First-principles data

When kagome-staircase nickel orthovanadate is calculated with PBEsol, at 300 K with vibrations, on the crystal relaxed again in that, the cell volume V (52 atoms) is 539.8 Å³.

When trigonal Li4Al3NbO8 (space group P3m1) is calculated with r2SCAN, the unit cell volume (Z = 3) is 408.5 Å³.

When ScVO4 (space group Cmcm) is calculated with r2SCAN+rVV10, the unit cell volume (24 atoms) is 307.4 Å³ and the volume per atom is 12.81 Å³.

We ran r2SCAN on L21 Pd2MnSn and found that its volume of the conventional unit cell (16 atoms) is 261.6 Å³.

We ran HSE06 on tetragonal AuGa2AlAs4 (space group I-42m) and found that its unit-cell volume is 371.8 Å³, its number of formula units Z is 2 and its volume per atom is 23.24 Å³.

We ran PBEsol on cubic In4P3N (space group P-43m) and found that its conventional cell volume is 180.7 Å³ and its number of formula units Z is 1.

We ran r2SCAN on CsBe2InF8 (space group C2/m) and found that its unit cell volume (24 atoms) is 389.0 Å³ and its volume per atom is 16.21 Å³.

We ran SevenNet-0+D3(BJ) (machine-learned potential) on monoclinic GaAlN2 (space group Pm) and found that its unit-cell volume is 175.3 Å³ and its number of formula units Z is 4.

We ran revPBE on trigonal magnesium tin nitride (space group P3m1) and found that its unit cell volume is 60.33 Å³ and its number of formula units Z is 1.

We ran SevenNet-0+D3(BJ) (machine-learned potential) on ilmenite-type lithium niobate and found that its volume of the unit cell (hexagonal axes) is 336.7 Å³ and its number of atoms in the cell is 30.

We ran r2SCAN on monoclinic SrTcN3 (space group C2/c) and found that its unit cell volume (Z = 8) is 662.8 Å³ and its volume per atom is 16.57 Å³.

We ran SevenNet-l3i5 (machine-learned potential) on CsCdH3 (space group Pm-3m) and found that its cell volume is 81.45 Å³ and its number of formula units Z is 1.